Calculated properties

crystal  space group  system  method  mixing energy [meV/atom]  interaction parameter [eV per shared site]  density [g/cm³]  volume above Vegard's law [%]
CdGe0.625Si0.375As2  I-42d  random alloy  r2SCAN+rVV10  0.8  0.013  5.40  0.0
V1.875Ru0.125O5  Pmmn  random alloy  r2SCAN+rVV10  11.8  0.702  3.62  -0.1